Calculated properties

Within r²SCAN, K3TbSi3O8(OH)2 (Pnma) is found to have a volume of the conventional unit cell of 1052 Å³, a number of atoms in the cell of 76 and a volume per atom of 13.84 Å³. CoSrGe2O6 (P6_3, no. 173) was studied in r2SCAN+U, where its volume of the conventional unit cell equals 258.2 Å³, its number of formula units Z equals 2 and its volume per atom equals 12.91 Å³. Within HSE, orthorhombic perovskite GaLaO3 is found to have a volume of the conventional unit cell of 236.0 Å³ and a number of atoms in the cell of 20. ZnHg2Mg3Te6 (Cm, no. 8) was studied in r²SCAN, where its volume of the conventional unit cell equals 801.7 Å³ and its number of atoms in the cell equals 24.